DFT results

Calculations on VMgCaI6 (P312) with MACE-MPA-0+D3(BJ) (machine-learned potential) (remark: without LO-TO splitting) yield an ω_max(Γ) of 236 cm^-1. With r²SCAN+rVV10, we obtain for MnP2S6 (C2) (remark: without LO-TO splitting) an ω_max(Γ) of 590 cm^-1. Calculations on Ag4ScY (Cmmm) with PET-OMat-S (machine-learned potential) (remark: without LO-TO splitting) yield an ω_max(Γ) of 197 cm^-1. Calculations on A15 V3Sn (Pm-3n) (+1% biaxial strain in the (001) plane) with PBEsol (remark: without LO-TO splitting) yield an ω_max(Γ) of 269 cm^-1.